Calculated properties

HSE06 run on barium sulfate (space group No. 62), N substitutional on O, 4c site (0.41, 0.25, 0.89) finished: charge-state transition level (3+/2+) referenced to the VBM = 0.32 eV, charge-state transition level (3+/2+) under the CBM = 7.80 eV, charge-state transition level (2+/+) referenced to the VBM = 1.10 eV, charge-state transition level (2+/+) under the CBM = 7.02 eV, charge-state transition level (+/0) referenced to the VBM = 1.95 eV, charge-state transition level (+/0) under the CBM = 6.17 eV
r2SCAN with HSE06 band edges run on triclinic silver dimolybdate, O vacancy, Wyckoff site 2i, x = 0.17, y = 0.05, z = 0.67 (remark: further charges may be stable) finished: charge-state transition level (2+/+) referenced to the VBM = 1.83 eV, charge-state transition level (2+/+) under the CBM = 1.25 eV
PBE0 run on β-silicon nitride (space group No. 176), pair made of a C substitutional on Si and a P substitutional on Si finished: charge-state transition level (+/0) referenced to the VBM = 3.44 eV, charge-state transition level (0/-) referenced to the VBM = 4.21 eV, charge-state transition level (-/3-) referenced to the VBM = 4.96 eV
HSE06 run on amorphous Hf₁₆.₆₇Si₁₆.₆₇O₆₆.₆₇, Te substitutional on Hf, averaged over sites (remark: this method failed its lab check; a learned potential made the glass) finished: charge-state transition level (2+/0) referenced to the VBM = 1.12 eV, charge-state transition level (2+/0) under the CBM = 4.82 eV
r2SCAN with HSE06 band edges run on Cd2B2O5 (space group P-1), C on O's site, site 2i at 0.27 0.7 0.06 finished: charge-state transition level (-/2-) referenced to the VBM = 4.07 eV
r2SCAN+rVV10 with HSE06 band edges run on InAsSe₃ (space group No. 36), native As interstitial (remark: further charges may be stable) finished: charge-state transition level (3+/+) referenced to the VBM = 0.49 eV, charge-state transition level (3+/+) under the CBM = 0.73 eV, charge-state transition level (+/-) referenced to the VBM = 0.86 eV, charge-state transition level (+/-) under the CBM = 0.36 eV
DD-RSH-CAM run on MgGa₂SiN₄ (space group No. 121), Mg vacancy (remark: further charges may be stable) finished: charge-state transition level (4+/+) referenced to the VBM = 0.32 eV, charge-state transition level (4+/+) under the CBM = 4.51 eV, charge-state transition level (+/0) referenced to the VBM = 1.36 eV, charge-state transition level (+/0) under the CBM = 3.47 eV, charge-state transition level (0/-) referenced to the VBM = 2.10 eV, charge-state transition level (0/-) under the CBM = 2.72 eV
HSE06 run on SrVO₂(SeO₃)F (space group No. 61), Li substitutional on Sr finished: charge-state transition level (+/-) referenced to the VBM = 1.30 eV, charge-state transition level (+/-) under the CBM = 3.19 eV
HSE06 run on 2H-copper indium oxide (space group No. 194), Sn substitutional on In finished: charge-state transition level (+/0) referenced to the VBM = 1.58 eV, charge-state transition level (+/0) under the CBM = 0.10 eV
HSE06 run on YSi₃N₅ (space group No. 19), Zr substitutional on Y finished: charge-state transition level (2-/3-) referenced to the VBM = 4.72 eV
HSE06 run on baddeleyite (zirconia), Ru substitutional on Zr (remark: further charges may be stable) finished: charge-state transition level (0/-) referenced to the VBM = 2.27 eV, charge-state transition level (0/-) under the CBM = 2.98 eV, charge-state transition level (-/2-) referenced to the VBM = 3.91 eV, charge-state transition level (-/2-) under the CBM = 1.35 eV, charge-state transition level (2-/4-) referenced to the VBM = 4.99 eV, charge-state transition level (2-/4-) under the CBM = 0.27 eV
r2SCAN with HSE06 band edges run on LiCuCO3 (space group P21/c), Zn on Li's site finished: charge-state transition level (+/-) referenced to the VBM = 2.13 eV, charge-state transition level (+/-) under the CBM = 1.43 eV, charge-state transition level (-/3-) referenced to the VBM = 2.64 eV, charge-state transition level (-/3-) under the CBM = 0.92 eV